DFT results

[PBEsol+DMFT] Co2PtNi3 in P3m1, -2.4% biaxial strain in the (0001) plane: electronic specific heat coefficient = 99.96 mJ/(mol K²)
[PBEsol+DMFT] MgNiN in P4/mmm, (110)-oriented surface, 6.6 Å film: electronic specific heat coefficient = 8.310 mJ/(mol K²)
[PBEsol+DMFT] Zr2TiPt4Si4 in Immm, -2.4% uniaxial strain along [010]: electronic specific heat coefficient = 7.39 mJ/(mol K²)
[PBEsol+DMFT] Ti2CrCoPt2Al2 in Pmmm, -0.75% uniaxial strain along [100]: electronic specific heat coefficient = 16.160 mJ/(mol K²)
[PBEsol+DMFT] Mn2ZnC in P63/mmc: electronic specific heat coefficient = 71.84 mJ/(mol K²)
[PBEsol+DMFT] TbTi2Ga4 in I4/mmm, (101)-oriented surface, 4.2 Å film: electronic specific heat coefficient = 57.827 mJ/(mol K²)
[PBEsol+DMFT] Rb2PdPtO4 in Amm2, +2.4% biaxial strain in the (100) plane, other dimensions held: electronic specific heat coefficient = 30.600 mJ/(mol K²)
[PBEsol+DMFT] TiRhCoCd in F-43m: electronic specific heat coefficient = 2.544 mJ/(mol K²)
[PBEsol+DMFT] PdPt2Sb2 in R-3m: electronic specific heat coefficient = 4.350 mJ/(mol K²)
[PBEsol+DMFT] Ti3GaC in Pm-3m: electronic specific heat coefficient = 8.485 mJ/(mol K²)
[PBEsol+DMFT] Cr5Fe3 in Cmmm: electronic specific heat coefficient = 76.112 mJ/(mol K²)
[PBEsol+DMFT] Ba2NiZn in R3m: electronic specific heat coefficient = 5.112 mJ/(mol K²)
[PBEsol+DMFT] Ta6RhSb in Pm-3, 1 + 1 superlattice: electronic specific heat coefficient = 23.232 mJ/(mol K²)
[PBEsol+DMFT] TiTaCr4 in F-43m: electronic specific heat coefficient = 10.296 mJ/(mol K²)
[PBEsol+DMFT] Y2Co2IrRh in C2/m (remark: not the ground state): electronic specific heat coefficient = 19.332 mJ/(mol K²)
[PBEsol+DMFT] V3MoN2 in P3m1: electronic specific heat coefficient = 11.694 mJ/(mol K²)
[PBEsol+DMFT] cubic perovskite BaNbO3: electronic specific heat coefficient = 4.220 mJ/(mol K²)
[PBEsol+DMFT] ScFe4P2 in P4_2/mnm, (001)-oriented surface, 5.3 Å film: electronic specific heat coefficient = 135.31 mJ/(mol K²)
[PBEsol+DMFT] La2PdCuO6, (11-20)-cut slab, about 8 Å thick, with S for the outermost O: electronic specific heat coefficient = 7.06 mJ/(mol K²)
[PBEsol+DMFT] Sc2TiAlC in P4/mmm: electronic specific heat coefficient = 6.385 mJ/(mol K²)
[PBEsol+DMFT] TiMnAs in P-62m: electronic specific heat coefficient = 15.264 mJ/(mol K²)
[PBEsol+DMFT] Ni3Pt in P6_3/mmc: electronic specific heat coefficient = 42.64 mJ/(mol K²)
[PBEsol+DMFT] Ti2Sb2TeSe in Imm2, at 0.5 GPa: electronic specific heat coefficient = 2.424 mJ/(mol K²)
[PBEsol+DMFT] orthorhombic palladium monogermanide (PdGe): electronic specific heat coefficient = 1.076 mJ/(mol K²)
[PBEsol+DMFT] AgNi7 in P4/mmm: electronic specific heat coefficient = 175.68 mJ/(mol K²)
[PBEsol+DMFT] FeNiGe4 in Cmmm: electronic specific heat coefficient = 22.098 mJ/(mol K²)
[PBEsol+DMFT] Nb4AlN3 in P63/mmc: electronic specific heat coefficient = 7.576 mJ/(mol K²)
[PBEsol+DMFT] TiPdAu2 in Pmmn, (100)-oriented surface, 4.7 Å film: electronic specific heat coefficient = 7.556 mJ/(mol K²)
[PBEsol+DMFT] Ir2RhAl3 in Cmmm, -2% biaxial strain in the (001) plane: electronic specific heat coefficient = 5.130 mJ/(mol K²)
[PBEsol+DMFT] Ta2NiSi3 in Fmmm: electronic specific heat coefficient = 6.810 mJ/(mol K²)
[PBEsol+DMFT] Ru2Ir2CuAl3 in R-3m: electronic specific heat coefficient = 16.864 mJ/(mol K²)
[PBEsol+DMFT] ScNb2O6 in P2_1, -1% uniaxial strain along [100]: electronic specific heat coefficient = 11.538 mJ/(mol K²)